Computed values

Fe$_{7}$Ge$_{4}$ [Cmcm] / DFT (r2SCAN) / energy of formation: 0.03 eV/atom
Hf$_{6}$MnPt$_{2}$ [Amm2] / DFT (r2SCAN) / sizes of spin moments (with spin-orbit coupling, Mn): 0.81 μB / net spin moment (with spin-orbit coupling): 0.08 μB per formula unit